compound	space group	method	remark	result
monolayer antimonene on Ti(10-11)	-	r2SCAN+rVV10 with HSE06 band edges	the sheet didn't stay whole; this method failed a lab check: a barrier's change between two contacts, against spectra	φ_Bn 1.04 eV; φ_Bp 0.425 eV
Ti3CuAl2	P3m1	EAM (force field)	-	lowest zone-center optical phonon frequency (negative if imaginary) 51.08 cm^-1